formula, space group, theory, energy above hull [meV/atom], cohesive energy [eV/atom], states at Fermi level [per eV per atom], unenhanced Sommerfeld coefficient [mJ/(mol K²)], density [g/cm³], formation energy with spin-orbit coupling [eV/atom]
PtSn2 intermetallic, #58, r2SCAN, 24, 4.48, 0.49, 3.48, 10.16, -0.395